* Al3NiRu2 (P-3m1, trigonal), under an applied pressure of 7.5 GPa: GGA-PBEsol electronic density of states near the Fermi level (within about 0.2 eV) 0.223 states/eV per atom
* AuFeO6Sr2 (R-3, rhombohedral): MVS (remark: not the ground state) electronic density of states near the Fermi level (within about 0.2 eV) 0.193 states/eV per atom, spin polarisation in the vicinity of the Fermi level 6.62 %, largest atomic spin magnetic moment 3.466 μ_B
* IrRu2 (Immm, orthorhombic): GGA-PBEsol electronic density of states near the Fermi level (within about 0.2 eV) 0.929 states/eV per atom, average v_F 5.832 10⁵ m/s, direction-averaged Drude plasma frequency 9.476 eV, direction-averaged resistivity scaling figure of merit (ρ_0λ) 4.188 10⁻¹⁶ Ω m²
* CrIrMnNi (Pmmm, orthorhombic): r²SCAN (remark: not the ground state; doubtful) electronic density of states near the Fermi level (within about 0.2 eV) 0.933 states/eV per atom, average v_F 3.233 10⁵ m/s, arithmetic mean of the Voigt and Reuss shear moduli 167.5 GPa, polycrystalline Young's modulus (Hill) 424.4 GPa, ν_VRH 0.267, polycrystalline P-wave velocity 6.419 km/s
* half-Heusler AuHoPb: HSE electronic density of states near the Fermi level (within about 0.2 eV) 1.734 states/eV per atom, spin polarisation in the vicinity of the Fermi level -76.43 %, largest atomic spin magnetic moment 3.366 μ_B
* RuPd5 (C2/m): r²SCAN-L electronic density of states near the Fermi level (within about 0.2 eV) 1.688 states/eV per atom
* C2RuSc (P4/nmm, tetragonal), at the lattice parameters of ScFeC2: r²SCAN electronic density of states near the Fermi level (within about 0.2 eV) 0.393 states/eV per atom, arithmetic mean of the Voigt and Reuss shear moduli 110.7 GPa, polycrystalline Young's modulus (Hill) 299.3 GPa, second-order elastic constant C11 514.8 GPa, second-order elastic constant C12 350.1 GPa, second-order elastic constant C13 191.0 GPa
* Mn2SeTe (Pmmn): BLYP (remark: not the ground state) electronic density of states near the Fermi level (within about 0.2 eV) 0.632 states/eV per atom, spin polarisation in the vicinity of the Fermi level -26.11 %, largest atomic spin magnetic moment 4.551 μ_B
* Ti2Co2Ag (Immm): r²SCAN+rVV10 electronic density of states near the Fermi level (within about 0.2 eV) 0.602 states/eV per atom, spin polarisation in the vicinity of the Fermi level 5.02 %, largest atomic spin magnetic moment 1.025 μ_B
* Mo6NbTaTi (P312, trigonal): DFT-LDA electronic density of states near the Fermi level (within about 0.2 eV) 0.715 states/eV per atom
* Au2SbSi (R-3m, rhombohedral), at the lattice parameters of Au2GeSb: MS-B86bl electronic density of states near the Fermi level (within about 0.2 eV) 0.410 states/eV per atom, average v_F 10.49 10⁵ m/s
* AuCa2 (Cmce, orthorhombic), uniaxial strain ε = -1% along [100]: rMS-RPBEl electronic density of states near the Fermi level (within about 0.2 eV) 0.763 states/eV per atom
* CrRh2 (P63/mmc, hexagonal): r²SCAN electronic density of states near the Fermi level (within about 0.2 eV) 0.743 states/eV per atom
* ZrTiTe3 (P21/m): DFT-LDA electronic density of states near the Fermi level (within about 0.2 eV) 0.631 states/eV per atom
* Fe (Fm-3m), at 5 GPa: WC (remark: doubtful) electronic density of states near the Fermi level (within about 0.2 eV) 1.585 states/eV per atom, average v_F 3.811 10⁵ m/s
* CNbSiTi (P63mc, hexagonal): HSE electronic density of states near the Fermi level (within about 0.2 eV) 0.326 states/eV per atom
* rutile-type PdF2 (P42/mnm), started as Pnnm: LDA (VWN) electronic density of states near the Fermi level (within about 0.2 eV) 0.846 states/eV per atom
* Mo4Ti(0001) surface (R-3m, rhombohedral), film thickness 4.5 Å: HSE electronic density of states near the Fermi level (within about 0.2 eV) 0.951 states/eV per atom
* Ag4GaGePt2 (P-6m2, hexagonal), at the lattice parameters of Mg4Pt2GaGe: r²SCAN-L electronic density of states near the Fermi level (within about 0.2 eV) 0.416 states/eV per atom
* AuAgIn3Sn (Pmm2), at 1.5 GPa: GAM electronic density of states near the Fermi level (within about 0.2 eV) 0.396 states/eV per atom
* Co2CrCuO4 (C2/m, monoclinic), +2.4% (001) biaxial strain, out-of-plane dimension fixed: r²SCAN (remark: doubtful: the run may have ended in a false, metastable or unconverged electronic or spin state) electronic density of states near the Fermi level (within about 0.2 eV) 0.668 states/eV per atom, spin polarisation in the vicinity of the Fermi level -2.35 %, largest atomic spin magnetic moment 3.678 μ_B
* TaSe2 (P63/mmc): HSE electronic density of states near the Fermi level (within about 0.2 eV) 0.475 states/eV per atom
* BaNi3O4 (Cmmm, orthorhombic): r²SCAN (remark: doubtful: the run may have ended in a false, metastable or unconverged electronic or spin state) electronic density of states near the Fermi level (within about 0.2 eV) 0.443 states/eV per atom, spin polarisation in the vicinity of the Fermi level -99.64 %
* SiZr5 (R32, rhombohedral): rMS-RPBEl electronic density of states near the Fermi level (within about 0.2 eV) 0.928 states/eV per atom
* NiSi2 (P4/mmm, tetragonal): GGA-PBEsol electronic density of states near the Fermi level (within about 0.2 eV) 0.373 states/eV per atom, average v_F 6.531 10⁵ m/s
* FeCoSi, (010) film, about 7 Å thick: DFT-LDA electronic density of states near the Fermi level (within about 0.2 eV) 0.936 states/eV per atom, spin polarisation in the vicinity of the Fermi level -30.65 %, largest atomic spin magnetic moment 2.349 μ_B
* KO3Ru (R-3, rhombohedral): OFR2 (remark: doubtful: the average over energy may be far from the value at the Fermi level itself, and can even change the other way) electronic density of states near the Fermi level (within about 0.2 eV) 0.493 states/eV per atom
* Al3Sr2Zn (Cm, monoclinic): HSE electronic density of states near the Fermi level (within about 0.2 eV) 0.333 states/eV per atom
* B2CoTa2 (Immm, orthorhombic): r²SCAN electronic density of states near the Fermi level (within about 0.2 eV) 0.518 states/eV per atom
* MgYPt2Al2 (P-3m1): r²SCAN electronic density of states near the Fermi level (within about 0.2 eV) 0.450 states/eV per atom, direction-averaged Drude plasma frequency 5.836 eV, unscreened plasma energy in the basal plane 5.959 eV, c-axis unscreened plasma energy 5.582 eV, direction-averaged resistivity scaling figure of merit (ρ_0λ) 11.04 10⁻¹⁶ Ω m², ab-plane ρ × λ 10.80 10⁻¹⁶ Ω m²
* Ti6O (P-31m), -3.6% biaxial strain in the (11-20) plane, other dimensions held: r²SCAN electronic density of states near the Fermi level (within about 0.2 eV) 0.642 states/eV per atom, mean biaxial stress (tension positive) -14.09 GPa
* Nb5Ru (Cmmm): DFT-LDA electronic density of states near the Fermi level (within about 0.2 eV) 0.771 states/eV per atom